DFT results

PBEsol predicts that tetragonal zirconium hafnium oxide (Zr3HfO8) (P-4m2) has a unit-cell volume of 132.2 Å³ and a number of formula units Z of 1.
r2SCAN gives hexagonal Zr-Ni compound Zr7Ni3 (P63mc) a unit-cell volume (Z = 2) of 391.4 Å³.
r²SCAN+rVV10 predicts that trigonal barium zirconium sulfide (BaZr2S3) (P-3m1) has a unit-cell volume (6 atoms) of 127.6 Å³ and a volume per atom of 21.27 Å³.
HISS predicts that orthorhombic Au2CdPbS2Se2 (Fmm2) has a unit-cell volume (Z = 4) of 836.7 Å³.
r2SCAN gives trigonal hafnium zirconium oxide (HfZr2O6) (P-3m1) a unit-cell volume of 98.27 Å³, a number of atoms in the cell of 9 and a volume per atom of 10.92 Å³.
PBEsol gives titanium nitride (TiN) a unit-cell volume (8 atoms) of 74.32 Å³.
HSE06 predicts that monoclinic Ni-Au-In-Sn compound Ni3AuIn5Sn3 (Cm) has a unit-cell volume of 493.6 Å³, a number of formula units Z of 2 and a volume per atom of 20.57 Å³.
r²SCAN+rVV10 gives orthorhombic Ti-Zn-Ni compound TiZnNi6 (Cmmm) a unit-cell volume of 177.9 Å³ and a number of atoms in the cell of 16.